Simulation summary

Ge2TeSe [R-3m, #166] by HSE06 => calculated smallest direct band-gap energy Eg,dir 0.52 eV, mass per unit volume 6.03 g/cm3, decomposition energy ΔEd (compound minus competing phases) 90 meV per atom
Rb2PuBr4 [C2/m] by HSE06 => calculated smallest direct band-gap energy Eg,dir 0.96 eV
Al2Te3 [P3_1, #144] by HSE06 => calculated smallest direct band-gap energy Eg,dir 2.25 eV, mass per unit volume 4.48 g/cm3, decomposition energy ΔEd (compound minus competing phases) 20 meV per atom; vs observed: Al2Te3 (hexagonal): density 4.5 g/cm³ (298 K); Al2Te3 (hexagonal, P63mc): band gap 2.2 eV
Cr2SeSBr2 [Pmm2] by HSE06 => calculated smallest direct band-gap energy Eg,dir 1.36 eV
6H-Ba3CoSb2O9 by HSE06 => calculated smallest direct band-gap energy Eg,dir 3.62 eV, calculated Eg (with SOC) 3.58 eV
ZnWF6 [R-3, #148] by HSE06 => calculated smallest direct band-gap energy Eg,dir 2.14 eV
CsTa3O6(SeO3)2 [P-3m1], on the r2SCAN structure by DD-RSH-CAM with spin-orbit coupling => calculated smallest direct band-gap energy Eg,dir 5.72 eV
Hg2CdTeSe2 [I-4m2, #119] by HSE06 => calculated smallest direct band-gap energy Eg,dir 0.23 eV